With r2SCAN, we obtain for Ca₃ScSe₄ (Cmmm) a unit cell volume (Z = 2) of 389.4 Å³.